DFT results

| crystal | symmetry | case | functional | remark | result |
|---|---|---|---|---|---|
| ordered Ba₀.₅Ca₀.₅O | Pnma, #62 | lithium substitutional on calcium | r2SCAN with HSE06 band edges | further charges may be stable | zero phonon line (electron capture at charge 0) 3.40 eV; relaxation energy (electron capture at charge 0) 0.82 eV; mean phonon energy (electron capture at charge 0) 43 meV; lower bound on the Huang Rhys factor (electron capture at charge 0) 18.9; classical barrier to nonradiative capture (electron capture at charge 0) 2.03 eV; emission peak if radiative (electron capture at charge 0) 2.58 eV |
| hexagonal antiperovskite Ba$_3$SbN | - | C-on-N substitution | r2SCAN+rVV10 with HSE06 band edges | - | zero phonon line (hole capture at charge -1) 0.85 eV; relaxation energy (hole capture at charge -1) 0.33 eV; mean phonon energy (hole capture at charge -1) 32 meV; lower bound on the Huang Rhys factor (hole capture at charge -1) 10.4; classical barrier to nonradiative capture (hole capture at charge -1) 0.20 eV; emission peak if radiative (hole capture at charge -1) 0.52 eV |
| thallium tantalum sulfide TlTaS$_3$ | Pnma | P-on-S substitution, Wyckoff position 4c at (0.31, 0.25, 0.5) | r2SCAN with HSE06 band edges | - | zero phonon line (electron capture at charge 0) 0.66 eV; relaxation energy (electron capture at charge 0) 0.49 eV; mean phonon energy (electron capture at charge 0) 21 meV; lower bound on the Huang Rhys factor (electron capture at charge 0) 23.6; classical barrier to nonradiative capture (electron capture at charge 0) 0.01 eV |
| ReI3 | P21/m | Se on I's site, site 2e at 0.46 0.25 0.56 | r2SCAN+rVV10 with HSE06 band edges | - | zero phonon line (hole capture at charge -1) 0.94 eV; relaxation energy (hole capture at charge -1) 0.06 eV; emission peak if radiative (hole capture at charge -1) 0.88 eV; emission width at 300 K (hole capture at charge -1) 0.13 eV |
| barium magnesium disilicate | P-42$_1$m | Li-on-Mg substitution | r2SCAN with HSE06 band edges | further charges may be stable | zero phonon line (electron capture at charge 0) 4.46 eV; relaxation energy (electron capture at charge 0) 1.31 eV; mean phonon energy (electron capture at charge 0) 69 meV; lower bound on the Huang Rhys factor (electron capture at charge 0) 18.9; classical barrier to nonradiative capture (electron capture at charge 0) 1.90 eV; emission peak if radiative (electron capture at charge 0) 3.15 eV |
| perovskite lanthanum indate | - | native In interstitial | r2SCAN with HSE06 band edges | further charges may be stable | zero phonon line (hole capture at charge +1) 2.77 eV; relaxation energy (hole capture at charge +1) 1.05 eV; mean phonon energy (hole capture at charge +1) 46 meV; classical barrier to nonradiative capture (hole capture at charge +1) 0.71 eV; emission peak if radiative (hole capture at charge +1) 1.73 eV; emission width at 300 K (hole capture at charge +1) 0.61 eV |
| GeSeS | P21/c | F on Se's site | r2SCAN+rVV10 with HSE06 band edges | - | zero phonon line (hole capture at charge -1) 1.36 eV; relaxation energy (hole capture at charge -1) 0.52 eV; mean phonon energy (hole capture at charge -1) 23 meV; lower bound on the Huang Rhys factor (hole capture at charge -1) 22.9; classical barrier to nonradiative capture (hole capture at charge -1) 0.33 eV; emission peak if radiative (hole capture at charge -1) 0.84 eV |
| wolframite indium niobate | - | vanadium-on-Nb substitution | r2SCAN with HSE06 band edges | - | zero phonon line (hole capture at charge -1) 3.35 eV; relaxation energy (hole capture at charge -1) 0.81 eV; mean phonon energy (hole capture at charge -1) 77 meV; lower bound on the Huang Rhys factor (hole capture at charge -1) 10.5; classical barrier to nonradiative capture (hole capture at charge -1) 2.00 eV; emission peak if radiative (hole capture at charge -1) 2.54 eV |
| barium titanium fluoride BaTi$_2$F$_{10}$ | C2/c | Ga-on-Ti substitution | r2SCAN with HSE06 band edges | further charges may be stable | zero phonon line (electron capture at charge 0) 4.05 eV; relaxation energy (electron capture at charge 0) 2.57 eV; mean phonon energy (electron capture at charge 0) 43 meV; lower bound on the Huang Rhys factor (electron capture at charge 0) 59.5; classical barrier to nonradiative capture (electron capture at charge 0) 0.21 eV; emission peak if radiative (electron capture at charge 0) 1.48 eV |
| Hg$_2$(AsO$_4$)F | C2/c | vacant As site | r2SCAN with HSE06 band edges | further charges may be stable | zero phonon line (hole capture at charge 0) 1.54 eV |
| C$_{16}$H$_{16}$O$_5$S | P-1 | Cl-on-O substitution, 2i Wyckoff site with reduced coordinates (0.1, 0.23, 0.45) | r2SCAN+rVV10 with HSE06 band edges | further charges may be stable | zero phonon line (electron capture at charge +1) 2.74 eV; relaxation energy (electron capture at charge +1) 0.32 eV; mean phonon energy (electron capture at charge +1) 101 meV; emission peak if radiative (electron capture at charge +1) 2.42 eV; emission width at 300 K (electron capture at charge +1) 0.43 eV |
| wurtzite gallium phosphide | P6$_3$mc | vacant Ga site | r2SCAN with HSE06 band edges | further charges may be stable | zero phonon line (electron capture at charge +1) 1.17 eV; relaxation energy (electron capture at charge +1) 0.39 eV; mean phonon energy (electron capture at charge +1) 16 meV; lower bound on the Huang Rhys factor (electron capture at charge +1) 23.6; classical barrier to nonradiative capture (electron capture at charge +1) 0.39 eV; emission peak if radiative (electron capture at charge +1) 0.78 eV |
| BaSiO3 | P212121 | Al on Si's site | DFT-HSE06 | - | zero phonon line (electron capture at charge 0) 5.07 eV; relaxation energy (electron capture at charge 0) 1.75 eV; mean phonon energy (electron capture at charge 0) 51 meV; classical barrier to nonradiative capture (electron capture at charge 0) 1.58 eV; emission peak if radiative (electron capture at charge 0) 3.32 eV; emission width at 300 K (electron capture at charge 0) 0.81 eV |
| Ba$_4$MgSi$_2$N$_6$ | Fddd | Al-on-Si substitution | r2SCAN with HSE06 band edges | further charges may be stable | zero phonon line (electron capture at charge 0) 1.96 eV; relaxation energy (electron capture at charge 0) 0.62 eV; mean phonon energy (electron capture at charge 0) 60 meV; lower bound on the Huang Rhys factor (electron capture at charge 0) 10.3; classical barrier to nonradiative capture (electron capture at charge 0) 0.71 eV; emission peak if radiative (electron capture at charge 0) 1.33 eV |
| sodium gallium oxide Na$_8$Ga$_2$O$_7$ | P2$_1$/c | native O interstitial | r2SCAN with HSE06 band edges | - | zero phonon line (hole capture at charge -1) 2.61 eV; classical barrier to nonradiative capture (hole capture at charge -1) 0.01 eV |
| zeta-niobium pentoxide | - | C-on-O substitution, crystallographic site 8f, atomic coordinates (0.11, 0.45, 0.97) | r2SCAN with HSE06 band edges | - | zero phonon line (hole capture at charge -2) 2.85 eV; relaxation energy (hole capture at charge -2) 0.92 eV; mean phonon energy (hole capture at charge -2) 62 meV; classical barrier to nonradiative capture (hole capture at charge -2) 1.01 eV; emission peak if radiative (hole capture at charge -2) 1.93 eV; emission width at 300 K (hole capture at charge -2) 0.62 eV |